Simulation summary

Formula, Symmetry, System, Functional, Conduction-band effective mass [m_0]
Na3ThF7, Cm, -, r²SCAN, 0.77
Rb2HfGe3O9, P6_3/m, -, r²SCAN, 0.45
Mg2CrBr6, C2/m, -, r2SCAN+U+rVV10, 13.00
orthorhombic BaSiO3, -, -, r²SCAN, 0.45
RbNaSe, P4/nmm, -, r2SCAN+rVV10, 0.27
CaSiP2, P41212, -, r²SCAN, 0.40
AlSeCl, C2/m, -, r2SCAN+rVV10, 0.43
AcMgH5, Cmcm, -, r²SCAN, 0.40
C6H14N8NiO2, P2_1/c, at p = 8 GPa, r2SCAN+rVV10, 3.58
C10H8O3, P-1, -, r2SCAN+rVV10, 4.30
GaVO4, P2/c, -, PBEsol, 1.48
CdCN3H6I3, Cc, -, r2SCAN+rVV10, 0.42
Cs2TaSI5, I4mm, -, r2SCAN+rVV10, 1.00
AlWO4, P2_1/c, -, r2SCAN+U, 0.94
LiCu3HfSe4, P-43m, -, r²SCAN, 0.61
KYGeS4, P2_1, -, r2SCAN+rVV10, 1.40